DFT results

When ordered GaTe₀.₃₇₅Se₀.₃₇₅S₀.₂₅ (Cm) (+4.5% uniaxial strain along [010]) is calculated with PBE+D3(BJ), the longest distance from Te to its first shell of neighbours is 2.664 Å and the mean transverse strain is -1.161 %.